Computed values

| Compound | Functional | Remark | Result |
|---|---|---|---|
| ScPO$_4$(110) [I4$_1$/amd] on TiO$_2$(100) [P4$_2$/mnm], fit 2 | r2SCAN+rVV10 | - | work of separation 1.58 J/m²; shortest distance across 2.02 Å; interface dipole 0.0645 eV |
| MgAs$_4$(100) [P4$_1$2$_1$2] on Bi$_2$SiO$_5$(110) [Cmc2$_1$] | r2SCAN+rVV10 | - | work of separation 0.939 J/m²; shortest distance across 1.99 Å; interface dipole 0.963 eV |
| Si$_3$N$_4$(0001) [P6$_3$/m] on SrUO$_4$(01$\bar{1}$2) [R$\bar{3}$m] | r2SCAN+rVV10 | - | work of separation 2.70 J/m²; shortest distance across 1.66 Å; interface dipole 1.96 eV |
| Ag(111) [Fm$\bar{3}$m] on GeTe(11$\bar{2}$0) [R3m] | r2SCAN+rVV10 | this method failed a lab check: work of separation | work of separation 1.09 J/m² |